First-principles data

SnCdSTe (space group P1, no. 1) was studied in DFT-HSE06 (remark: doubtful: it includes the strain energy of another functional's geometry), where its energy relative to the ordered P21/m structure equals -16.00 meV/atom. The Se self-interstitial (Se_i) in chalcopyrite AlCuSe2 (space group I-42d, no. 122) (Δμ at the growth limit of lowest defect ΔHf) was studied in r²SCAN with HSE06 band edges, where its energy of defect formation with the Fermi level at the gap centre equals 2.36 eV.